With DFT-r2SCAN, we obtain for Y$_4$Al$_4$O$_{11}$ (space group P1) (remark: signs depend on the cell's orientation) a piezoelectric stress coefficient (e31) of -0.09 C/m², a piezoelectric stress coefficient (e32) of -0.11 C/m², a piezoelectric stress coefficient (e33) of -0.01 C/m², a piezoelectric stress coefficient (e34) of -0.04 C/m², a piezoelectric stress coefficient (e35) of 0.01 C/m² and a piezoelectric stress coefficient (e36) of -0.07 C/m².
Calculations on CdC$_7$H$_2$O$_6$·3H$_2$O (space group P1) with DFT-r2SCAN (remark: signs depend on the cell's orientation) yield a piezoelectric stress coefficient (e21) of 0.06 C/m², a piezoelectric stress coefficient (e22) of 0.09 C/m², a piezoelectric stress coefficient (e23) of -0.07 C/m², a piezoelectric stress coefficient (e24) of 0.04 C/m², a piezoelectric stress coefficient (e25) of -0.03 C/m² and a piezoelectric stress coefficient (e26) of -0.01 C/m².
Calculations on Cs$_2$Ba$_2$(CO$_3$)$_3$ (space group I2$_1$3) with DFT-r2SCAN (remark: signs depend on the cell's orientation) yield a piezoelectric stress coefficient (e14) of 0.01 C/m².
With DFT-r2SCAN, we obtain for ZnGa$_2$Se$_3$S (space group P1) (remark: signs depend on the cell's orientation) a piezoelectric stress coefficient (e11) of -0.01 C/m², a piezoelectric stress coefficient (e12) of -0.01 C/m², a piezoelectric stress coefficient (e13) of 0.00 C/m², a piezoelectric stress coefficient (e14) of -0.06 C/m², a piezoelectric stress coefficient (e15) of -0.04 C/m² and a piezoelectric stress coefficient (e16) of 0.00 C/m².
Calculations on BaAl$_4$Se$_7$ (space group Pc) with r2SCAN+rVV10 and r2SCAN (remark: signs depend on the cell's orientation) yield a piezoelectric stress coefficient (e11) of -0.44 C/m², a piezoelectric stress coefficient (e12) of 0.07 C/m², a piezoelectric stress coefficient (e13) of 0.17 C/m², a piezoelectric stress coefficient (e15) of 0.00 C/m², a piezoelectric stress coefficient (e24) of -0.07 C/m² and a piezoelectric stress coefficient (e26) of -0.05 C/m².
With r2SCAN+rVV10 and r2SCAN, we obtain for CuCdAlTe$_3$ (space group Cm) (remark: signs depend on the cell's orientation) a piezoelectric stress coefficient (e11) of 0.10 C/m², a piezoelectric stress coefficient (e12) of -0.04 C/m², a piezoelectric stress coefficient (e13) of -0.01 C/m², a piezoelectric stress coefficient (e15) of -0.02 C/m², a piezoelectric stress coefficient (e24) of 0.01 C/m² and a piezoelectric stress coefficient (e26) of -0.03 C/m².
Calculations on SrSnSi$_3$O$_9$ (space group P-6c2) with DFT-r2SCAN (remark: signs depend on the cell's orientation) yield a piezoelectric stress coefficient (e22) of 0.11 C/m².
With DFT-r2SCAN, we obtain for ZrAuIn (space group F-43m) (remark: signs depend on the cell's orientation) a piezoelectric stress coefficient (e14) of 0.25 C/m².
Calculations on MgZrWO$_6$ (space group P4$_2$nm) with DFT-r2SCAN (remark: signs depend on the cell's orientation) yield a piezoelectric stress coefficient (e15) of -0.31 C/m², a piezoelectric stress coefficient (e31) of -0.14 C/m² and a piezoelectric stress coefficient (e33) of -0.29 C/m².
With DFT-r2SCAN, we obtain for wurtzite aluminum monophosphide (remark: signs depend on the cell's orientation) a piezoelectric stress coefficient (e15) of -0.06 C/m², a piezoelectric stress coefficient (e31) of -0.07 C/m² and a piezoelectric stress coefficient (e33) of 0.10 C/m².
With r2SCAN+U, we obtain for Ca$_2$W$_3$O$_8$ (space group Cm) (remark: signs depend on the cell's orientation) a piezoelectric stress coefficient (e31) of -0.04 C/m², a piezoelectric stress coefficient (e32) of -0.03 C/m², a piezoelectric stress coefficient (e33) of 0.46 C/m² and a piezoelectric stress coefficient (e35) of 0.37 C/m².
Calculations on BaAlSiH (space group P3m1) with DFT-r2SCAN (remark: signs depend on the cell's orientation) yield a piezoelectric stress coefficient (e15) of 0.18 C/m², a piezoelectric stress coefficient (e22) of 0.20 C/m², a piezoelectric stress coefficient (e31) of -0.25 C/m² and a piezoelectric stress coefficient (e33) of -0.29 C/m².
Calculations on O6 Sc1 Sn1 Ta1 (space group P42nm, No. 102) with DFT-r2SCAN (remark: signs depend on the cell's orientation) yield a piezoelectric stress coefficient (e15) of 0.23 C/m², a piezoelectric stress coefficient (e31) of 0.42 C/m² and a piezoelectric stress coefficient (e33) of 0.11 C/m².
With PBEsol+U, we obtain for SrRhRuO$_6$ (space group P312) (remark: signs depend on the cell's orientation) a piezoelectric stress coefficient (e14) of 0.10 C/m² and a piezoelectric stress coefficient (e22) of 0.34 C/m².
With DFT-r2SCAN, we obtain for wurtzite boron monoarsenide (space group P6$_3$mc) (remark: signs depend on the cell's orientation) a piezoelectric stress coefficient (e15) of 0.12 C/m², a piezoelectric stress coefficient (e31) of 0.17 C/m² and a piezoelectric stress coefficient (e33) of -0.36 C/m².